First-principles data

| Compound | Symmetry | System | Functional | Remark | Result | measured |
|---|---|---|---|---|---|---|
| Ga7Te10 | R32, no. 155 | - | r²SCAN+rVV10 | - | nearest neighbours (Ga–Ga) 2.47 Å; nearest neighbours (Ga–Te) 2.56 Å | - |
| Cs3Rb2Cl3F2 | I4/mmm, no. 139 | - | r²SCAN+rVV10 | - | electrons per atom (filled shells, Cs 5p) 6.0; band centre from the valence band top (filled shells, Cs 5p) -6.00 eV; electrons per atom (filled shells, Rb 4p) 6.0; band centre from the valence band top (filled shells, Rb 4p) -8.08 eV; electrons per atom (filled shells, Cl 3p) 5.8; band centre from the valence band top (filled shells, Cl 3p) -0.32 eV | - |
| Co3NiPd2 | Pm | - | DFT (r2SCAN) | - | volume 12.3 Å³ per atom | - |
| V4O5(PO4)2 | P1, no. 1 | - | r²SCAN+U shifted to the HSE06 gap | - | theoretical onset above band gap 0.10 eV; onset of direct absorption at 10 per μm 2.82 eV; direct absorption at 589 nm 0.00 per μm; efficiency of an ideal solar cell 0.5 μm thick by direct absorption 7.9 % | - |
| NiB(110) on top of LaCuOS(102) | - | - | r²SCAN+rVV10 | this method failed a lab check: work of separation | work of separation 1.85 J/m² | - |
| LiHg2Ni4AlO8(110) | P2/m, no. 10 | - | r²SCAN+U | - | surface ionization energy 5.52 eV | - |
| Sr7PdGa16Te16Se16 | C2, no. 5 | - | HSEsol | - | volume 29.1 Å³ per atom | - |
| AuGaSe2 | P42/m | - | r²SCAN+rVV10 | - | elastic constant (C16) 1.5 GPa | - |
| ZnIn3AsTe4 | P1, no. 1 | - | DFT (r2SCAN) | - | refractive indices for light polarised (at θ = 7° from z and φ = 163° from x) 3.049; refractive indices for light polarised (at θ = 83° from z and φ = −25° from x) 3.065; refractive indices for light polarised (at θ = 89° from z and φ = 65° from x) 3.079 | - |
| ScCrAsO6 | P42nm, no. 102 | - | r²SCAN+U | - | other spins edge below the valence band top 0.12 eV; other spins edge above the conduction band bottom 1.91 eV | - |
| chalcopyrite CuInS2 | I-42d, no. 122 | holes | HSE06 + spin-orbit coupling | - | Seebeck coefficient at 900 K (doping 1e+18 per cm³) 734 μV/K; Seebeck coefficient at 900 K (doping 1e+19 per cm³) 543 μV/K; Seebeck coefficient at 900 K (doping 1e+20 per cm³) 346 μV/K; Seebeck coefficient at 900 K (doping 1e+21 per cm³) 162 μV/K | - |
| RbSrInBr6 | P-31c, no. 163 | - | r²SCAN+rVV10 shifted to the HSE06 gap | - | refractive index at long wavelengths 1.75; electronic permittivity 3.05; refractive index at 589 nm 1.79; birefringence at long wavelengths 0.014; birefringence at 589 nm 0.016; Abbe number 27 | - |
| C5H12Cl2N4OZn | P-1 | at 1.5 GPa | r²SCAN+D3(BJ) | - | lowest optical phonon at the zone centre (negative if imaginary) 41.40 cm⁻¹ | - |
| GeS | P63mc, no. 186 | - | r²SCAN+rVV10 shifted to the HSE06 gap | - | theoretical onset above band gap 1.55 eV; onset of direct absorption at 10 per μm 3.13 eV; direct absorption at 589 nm 0.00 per μm; efficiency of an ideal solar cell 0.5 μm thick by direct absorption 4.5 % | - |
| Ca3Al2N4 | C2/c, no. 15 | - | DFT (r2SCAN) | - | electron Frohlich coupling 2.36; electron polaron binding 160 meV; electron polaron mass 2.2 m_e; hole Frohlich coupling 2.31; hole polaron binding 158 meV; hole polaron mass 2.1 m_e | - |
| Sr2NiWO6 | I4/m | - | hybrid DFT (HSE06) | - | electronic permittivity 4.35; refractive index 2.09; birefringence 0.004; reflectance below the gap 0.124; electronic polarisability 15.5 Å³ per formula unit | - |
| α-Al2O3 | R-3c, no. 167 | - | r²SCANh | - | theoretical band gap 8.17 eV | band gap 8.8 eV (α, direct) |
| Au3Cu7 | C2/m | - | DFT-PBEsol | - | volume 13.1 Å³ per atom | - |
| NaBS2 | R-3c, no. 167 | electron transport | HSE06 + spin-orbit coupling | - | Seebeck coefficient at 900 K (doping 1e+18 per cm³) -784 μV/K; Seebeck coefficient at 900 K (doping 1e+19 per cm³) -585 μV/K; Seebeck coefficient at 900 K (doping 1e+20 per cm³) -386 μV/K; Seebeck coefficient at 900 K (doping 1e+21 per cm³) -185 μV/K | - |
| MnAuGe | Cmcm | - | DFT (r2SCAN) | - | density 10.61 g/cm³; energy above competing phases 206 meV/atom; cohesive energy 3.53 eV/atom; states at Fermi level 0.31 per eV per atom | - |
| Bi3Te2S | P-3m1 | - | r²SCAN+rVV10 | - | bulk over shear modulus 1.76; longitudinal sound speed 2.71 km/s; transverse sound speed 1.54 km/s; mean sound speed 1.71 km/s; Debye temperature 160 K; minimum lattice thermal conductivity 0.32 W/(m K) | - |
| Zn2VO4 | C2/m, no. 12 | - | r²SCAN+U shifted to the HSE06 gap | - | refractive index at 589 nm (at 15° from a) 2.18; refractive index at 589 nm (along b) 2.29; refractive index at 589 nm (at 40° from c) 2.47 | - |
| CrV(PO4)2F2 | P-1 | - | r²SCAN+U shifted to the HSE06 gap | - | refractive index at long wavelengths 2.16; electronic permittivity 4.68; refractive index at 589 nm 2.30; birefringence at long wavelengths 0.506; birefringence at 589 nm 0.467; onset of direct absorption at 1 per μm 1.77 eV | - |
| Au5Cu | - | (010) film, about 8 Å thick ({11-20} on the underlying hexagonal axes), with Li for the outermost Au | hybrid DFT (HSE06) | - | work function 2.89 eV | - |
| Rb3LaTm2S6 | C2/m, no. 12 | - | r²SCAN+rVV10 | - | mean electron effective mass 0.59 electron masses | - |
| La2Pt3GaGe4 | P-4m2 | - | DFT (r2SCAN) | - | unscreened plasma energy of free electrons 4.58 eV; least unscreened plasma energy over polarisations 2.91 eV; lowest plasmon 14.58 eV; sunlight absorbed by an opaque piece 44 %; daylight through a 10 nm film 27 %; width of hyperbolic range 0.00 eV | - |
| Hf2ZrSnSe8 | P2/m, no. 10 | arsenic-on-selenium substitution (AsSe) (site 3 of 4), 1 in 16 | r²SCAN+D3(BJ) | - | lattice constant a 6.565 Å; lattice constant b 3.764 Å; lattice constant c 12.42 Å; mean distance from the doped site to its 3 nearest neighbours 2.719 Å; change in volume per atom -0.450 % | - |
| olivine LiNiAsO4 | - | neutral missing oxygen atom (VO), O-rich | DFT (r2SCAN) | - | formation energy 2.56 eV | - |
| MgSc2Ga | P4/mmm, no. 123 | - | hybrid DFT (HSE06) | - | lowest optical phonon at the zone centre (negative if imaginary) 134.5 cm⁻¹ | - |
| Al2BAs3 | I-4m2, no. 119 | +1.5% biaxial strain in the (001) plane | DFT-PBEsol | - | lowest optical phonon at the zone centre (negative if imaginary) 82.46 cm⁻¹; mean lattice thermal conductivity at 300 K 34.76 W/(m K); lattice thermal conductivity across the c axis at 300 K 39.90 W/(m K); mean lattice thermal conductivity at 300 K with a single isotope of each element 35.00 W/(m K) | - |
| MgGeP2 | I-42d, no. 122 | - | r²SCAN with spin-orbit coupling | - | spin splitting at the valence edge in r2SCAN 0.000 meV; linear coefficient of the valence edge's spin splitting in r2SCAN 0.02 eV Å; share of Rashba's pattern in the valence edge's spins in r2SCAN 0.00 %; spin splitting at the conduction edge in r2SCAN 0.000 meV; linear coefficient of the conduction edge's spin splitting in r2SCAN 0.05 eV Å | - |
| YZrIr2Al | F222, no. 22 | - | WC | - | theoretical band gap 0.00 eV | - |